DFT results

TmBe13 (Fm-3c); r2SCAN; volume 9.3 Å3/atom
Rh6MgSb4 (P-6m2, #187); r2SCAN; Bader volume averaged over Mg sites 7.1 Å^3; Bader volume averaged over Rh sites 18.4 Å^3; Bader volume averaged over Sb sites 19.4 Å^3